{"formula": "In5GaAl2O12", "sg": "P1", "xc": "DFT (r2SCAN)", "conventional cell volume [Å³]": 229.0, "number of formula units Z": 1}
{"formula": "double perovskite Ca₃WO₆", "xc": "r²SCAN+rVV10", "conventional cell volume (20 atoms) [Å³]": 254.2}
{"formula": "Ti₅V₂", "sg": "R3̄m, #166", "xc": "DFT (PBEsol)", "conventional cell volume (hexagonal axes) [Å³]": 328.5, "number of atoms in the cell": 21}
{"formula": "TiFe2Ga", "sg": "P4/mmm", "xc": "MACE-MPA-0 (machine-learned potential)", "conventional cell volume (4 atoms) [Å³]": 50.08}
{"formula": "K₂BiPaO₆", "sg": "Pm3̄m, #221", "xc": "DFT (r2SCAN)", "conventional cell volume (Z = 4) [Å³]": 622.8}
{"formula": "Ba₆MoWO₁₂", "sg": "R3̄, #148", "xc": "mBEEF", "conventional cell volume (hexagonal axes) [Å³]": 1111, "number of formula units Z": 3, "volume per atom [Å³]": 18.52}
{"formula": "NbN", "sg": "Fm3̄m, #225", "xc": "DFT (r2SCAN)", "conventional cell volume [Å³]": 85.84, "number of formula units Z": 4}
{"formula": "NiFe2Co", "sg": "P-6m2", "xc": "EAM (force field)", "conventional cell volume [Å³]": 45.10, "number of formula units Z": 1}
{"formula": "Ga₄AlP₂As₃", "sg": "Cm, #8", "xc": "PET-OMAD-S (machine-learned potential)", "conventional cell volume [Å³]": 433.4, "number of formula units Z": 2}
{"formula": "W2MoGe2Si4", "sg": "C2/m", "xc": "PET-OMAD-S (machine-learned potential)", "conventional cell volume (18 atoms) [Å³]": 249.2, "volume per atom [Å³]": 13.85}
{"formula": "PbZnSSe", "sg": "Pmm2, #25", "xc": "DFT (PBE)", "conventional cell volume [Å³]": 116.7, "number of formula units Z": 1}
{"formula": "bcc Li", "xc": "DFT (PBEsol)", "conventional cell volume [Å³]": 40.21, "number of atoms in the cell": 2, "volume per atom [Å³]": 20.11}
{"formula": "Fr2PbCl4", "sg": "I4/mmm", "xc": "HISS", "conventional cell volume [Å³]": 566.1, "number of atoms in the cell": 14, "volume per atom [Å³]": 40.43}
{"formula": "half-Heusler ZrIrSb", "xc": "DFT (r2SCAN)", "conventional cell volume [Å³]": 253.7, "number of formula units Z": 4}
{"formula": "Ca₃In₃CdPb", "sg": "R3̄m, #166", "xc": "MACE-MPA-0 (machine-learned potential)", "conventional cell volume (hexagonal axes) [Å³]": 698.4, "number of formula units Z": 3}
{"formula": "K₂₁Na₁₉Cl₄₀", "sg": "Imm2, #44", "xc": "r²SCAN+rVV10", "conventional cell volume [Å³]": 4227, "number of atoms in the cell": 160, "volume per atom [Å³]": 26.42}